compound, symmetry, method, result
W2CSi, P-6m2, PBE, volume of the unit cell 50.69 Å³; number of atoms in the cell 4; volume per atom 12.67 Å³
Hf2ZrRh, P4/mmm, optB88-vdW, volume of the unit cell 79.16 Å³; number of formula units Z 1